Computed values

DFT (r2SCAN) predicts that Mn2NH (R-3m) (remark: doubtful) has a unit-cell volume (hexagonal axes) of 97.53 Å³ and a number of atoms in the cell of 12.